Sr3Sc2O6 in I4/mmm by r2SCAN → elastic stiffness C11 175 GPa, elastic stiffness C12 111 GPa, elastic stiffness C13 64.2 GPa, elastic stiffness C33 188 GPa, elastic stiffness C44 49.9 GPa, elastic stiffness C66 90.2 GPa